Pd6GaBi (P4/mmm) was studied in HSE06 hybrid DFT, where its calculated E_g^SOC equals 0.00 eV.
Within r²SCAN+rVV10, Na4NdHo3Te8 (R-3m) (remark: 4f levels left out) is found to have a calculated E_g^SOC of 1.11 eV.